First-principles data

Calculations on Ag2Zn5Ga4 (C2/m) with r²SCAN yield a lightness in the CIE L*a*b* color space of 91, a CIELAB a* of 1, a colour coordinate b* of -1 and a C*ab of 1.